Simulation summary

According to DFT-r2SCAN, CsBiNb2O7 [Pmc21] (remark: signs depend on the cell's orientation) has an ionic contribution to the electro-optic coefficient r33 of 14.8 pm/V, an ionic contribution to the electro-optic coefficient r42 of 3.21 pm/V, an ionic contribution to the electro-optic coefficient r23 of 3.07 pm/V, an ionic contribution to the electro-optic coefficient r51 of -0.60 pm/V and an ionic contribution to the electro-optic coefficient r13 of 0.29 pm/V.